First-principles data

Q: What does r2SCAN give for orthorhombic Sc₃Pd₄P₄ [Immm]?
A: The absorption of a small sphere in water (400 to 700 nm) is 13 μm²/μm³ and the absorption of a small sphere in water (700 to 1350 nm) is 5.5 μm²/μm³.

Q: What does r2SCAN give for tetragonal LaMgCdGe₂ [I4̄m2]?
A: The absorption of a small sphere in water (400 to 700 nm) is 14 μm²/μm³ and the absorption of a small sphere in water (700 to 1350 nm) is 5.1 μm²/μm³.

Q: What does r2SCAN give for MgIn5 [P4/mmm]?
A: The absorption of a small sphere in water (400 to 700 nm) is 3.6 μm²/μm³ and the absorption of a small sphere in water (700 to 1350 nm) is 0.96 μm²/μm³.

Task: estimate the r2SCAN result for Sr2Ag4Ga3Sn [P-4m2].
Answer: absorption of a small sphere in water (400 to 700 nm) 30 μm²/μm³ and absorption of a small sphere in water (700 to 1350 nm) 4.0 μm²/μm³

Q: What does r2SCAN give for tetragonal La₃In₄Ge [I4/mcm]?
A: The absorption of a small sphere in water (400 to 700 nm) is 19 μm²/μm³ and the absorption of a small sphere in water (700 to 1350 nm) is 6.4 μm²/μm³.

Q: What does r2SCAN give for Yb2Tl [Pnma]?
A: The absorption of a small sphere in water (400 to 700 nm) is 20 μm²/μm³ and the absorption of a small sphere in water (700 to 1350 nm) is 5.6 μm²/μm³.

Task: estimate the r2SCAN result for Y2PdAs2 [P63mc].
Answer: absorption of a small sphere in water (400 to 700 nm) 15 μm²/μm³ and absorption of a small sphere in water (700 to 1350 nm) 2.5 μm²/μm³

Q: What does r2SCAN give for tetragonal BaRh₂P₂ [I4/mmm]?
A: The absorption of a small sphere in water (400 to 700 nm) is 17 μm²/μm³ and the absorption of a small sphere in water (700 to 1350 nm) is 9.9 μm²/μm³.

Task: estimate the r2SCAN result for tetragonal Cu₂O₂F [I4/mmm].
Answer: absorption of a small sphere in water (400 to 700 nm) 42 μm²/μm³ and absorption of a small sphere in water (700 to 1350 nm) 7.7 μm²/μm³

Q: What does r2SCAN give for orthorhombic Sr₂Cu₃Ga₅ [Ibam]?
A: The absorption of a small sphere in water (400 to 700 nm) is 25 μm²/μm³ and the absorption of a small sphere in water (700 to 1350 nm) is 4.6 μm²/μm³.

Q: What does r2SCAN give for tetragonal Cu₃Ag [P4/nmm]?
A: The absorption of a small sphere in water (400 to 700 nm) is 28 μm²/μm³ and the absorption of a small sphere in water (700 to 1350 nm) is 1.1 μm²/μm³.

Q: What does r2SCAN+rVV10 give for orthorhombic NH₄InI₃ [Pmm2]?
A: The absorption of a small sphere in water (400 to 700 nm) is 5.0 μm²/μm³ and the absorption of a small sphere in water (700 to 1350 nm) is 18 μm²/μm³.

Q: What does r2SCAN give for trigonal Nb₂Ru₄Zn₃ [P3̄m1]?
A: The absorption of a small sphere in water (400 to 700 nm) is 7.3 μm²/μm³ and the absorption of a small sphere in water (700 to 1350 nm) is 2.6 μm²/μm³.

Task: estimate the r2SCAN result for hexagonal V₄GaC₂S [P6̄m2].
Answer: absorption of a small sphere in water (400 to 700 nm) 14 μm²/μm³ and absorption of a small sphere in water (700 to 1350 nm) 5.9 μm²/μm³

Task: estimate the r2SCAN result for orthorhombic Sc₂GaAl [Pmma].
Answer: absorption of a small sphere in water (400 to 700 nm) 13 μm²/μm³ and absorption of a small sphere in water (700 to 1350 nm) 3.0 μm²/μm³

Q: What does r2SCAN give for cubic VMnIrZn [F4̄3m]?
A: The absorption of a small sphere in water (400 to 700 nm) is 11 μm²/μm³ and the absorption of a small sphere in water (700 to 1350 nm) is 7.0 μm²/μm³.

Task: estimate the r2SCAN result for YScRuSi2 [I-4m2].
Answer: absorption of a small sphere in water (400 to 700 nm) 13 μm²/μm³ and absorption of a small sphere in water (700 to 1350 nm) 4.6 μm²/μm³

Task: estimate the r2SCAN result for orthorhombic La₄Ni₃Rh [Pmm2].
Answer: absorption of a small sphere in water (400 to 700 nm) 15 μm²/μm³ and absorption of a small sphere in water (700 to 1350 nm) 5.0 μm²/μm³

Q: What does r2SCAN give for orthorhombic SrInGe [Pnma]?
A: The absorption of a small sphere in water (400 to 700 nm) is 12 μm²/μm³ and the absorption of a small sphere in water (700 to 1350 nm) is 4.8 μm²/μm³.

Q: What does r2SCAN give for rhombohedral CaIr₃Si₇ [R3̄c]?
A: The absorption of a small sphere in water (400 to 700 nm) is 6.9 μm²/μm³ and the absorption of a small sphere in water (700 to 1350 nm) is 4.1 μm²/μm³.

Task: estimate the r2SCAN result for tetragonal Cu₅InSi [P4/mmm].
Answer: absorption of a small sphere in water (400 to 700 nm) 24 μm²/μm³ and absorption of a small sphere in water (700 to 1350 nm) 3.1 μm²/μm³

Q: What does r2SCAN give for monoclinic TiPtSi [P2₁/m]?
A: The absorption of a small sphere in water (400 to 700 nm) is 13 μm²/μm³ and the absorption of a small sphere in water (700 to 1350 nm) is 3.3 μm²/μm³.

Task: estimate the r2SCAN result for Mg2Al5 [C2/c].
Answer: absorption of a small sphere in water (400 to 700 nm) 2.8 μm²/μm³ and absorption of a small sphere in water (700 to 1350 nm) 0.83 μm²/μm³

Q: What does r2SCAN give for rhombohedral Ca₄Ag₂ZnGa [R3̄m]?
A: The absorption of a small sphere in water (400 to 700 nm) is 36 μm²/μm³ and the absorption of a small sphere in water (700 to 1350 nm) is 4.7 μm²/μm³.